DFT results

MgIn4 (space group I4/m)
functional: DFT (r2SCAN)
cohesive energy: 2.31 eV/atom
states at Fermi level: 0.41 per eV per atom
unenhanced Sommerfeld coefficient: 4.90 mJ/(mol K²)
density: 6.48 g/cm³

Zr3Rh4Zn (space group R-3m)
functional: DFT (r2SCAN)
energy above hull: 55 meV/atom
cohesive energy: 5.84 eV/atom
states at Fermi level: 0.80 per eV per atom
unenhanced Sommerfeld coefficient: 15.04 mJ/(mol K²)
density: 9.34 g/cm³

AcRuSbO (space group P4/nmm)
functional: DFT (r2SCAN)
energy above hull: 2 meV/atom
cohesive energy: 5.68 eV/atom
states at Fermi level: 0.24 per eV per atom
unenhanced Sommerfeld coefficient: 2.24 mJ/(mol K²)
density: 8.98 g/cm³
formation energy with spin-orbit coupling: -1.875 eV/atom

Cu3TiS4 (space group P-43m)
functional: DFT (r2SCAN)
energy above hull: 31 meV/atom
cohesive energy: 4.26 eV/atom
states at Fermi level: 0.87 per eV per atom
unenhanced Sommerfeld coefficient: 16.48 mJ/(mol K²)
density: 4.14 g/cm³

Mg5Pd (space group P-62m)
functional: DFT (r2SCAN)
energy above hull: 61 meV/atom
cohesive energy: 2.34 eV/atom
states at Fermi level: 0.36 per eV per atom
unenhanced Sommerfeld coefficient: 5.10 mJ/(mol K²)
density: 3.25 g/cm³

Cs3Cr2Cl9 (space group P63/mmc)
functional: r2SCAN+U+rVV10
isochoric heat capacity (50 K): 130 J/(mol K)
isochoric heat capacity (100 K): 230 J/(mol K)
isochoric heat capacity (200 K): 305 J/(mol K)
isochoric heat capacity (298 K): 328 J/(mol K)
isochoric heat capacity (600 K): 343 J/(mol K)
isochoric heat capacity (1000 K): 347 J/(mol K)

TaCrN (space group P31m), (10-10) slab, d_slab = 17.5 Å
functional: PBEsol+DMFT
remark: doubtful: the result may owe much to the strain of another method's geometry
electronic heat capacity coefficient γ: 8.997 mJ/(mol K²)

SrCaSi2 (space group Pmc21)
functional: DFT (r2SCAN)
energy above hull: 25 meV/atom
cohesive energy: 3.86 eV/atom
states at Fermi level: 0.30 per eV per atom
unenhanced Sommerfeld coefficient: 2.80 mJ/(mol K²)
density: 2.97 g/cm³